Simulation summary

## Ba3SiO5(001) (I4/mcm) covered by Yb(100) (Fm-3m)
r²SCAN+rVV10 results
remark: this method failed a lab check: work of separation
work of separation: 0.97 J/m²